Within PBEsol, Zr6BSnSi (space group P-6, no. 174) is found to have a conventional cell volume (Z = 1) of 172.9 Å³.